First-principles data

Dy1 O1 P1 Zn1 [R-3m], temperature: 300 K by r²SCAN -> 3rd-order/2nd-order force ratio in percent for thermal displacements with classical statistics 18, four-phonon share of heat-carrying phonon scattering in per cent 7, percentage of lattice thermal conductivity from wave-like tunnelling 2